At the HSE06, as a correction to r²SCAN+rVV10 level, NaLu₂AgO₄(0001) [P-3m1, No. 164] (against: InP) (remark: about 2.9 eV more on a face of like energy) shows a surface HSE06 ionisation potential (IP) of 2.66 eV and a surface HSE06 electron affinity of -1.37 eV.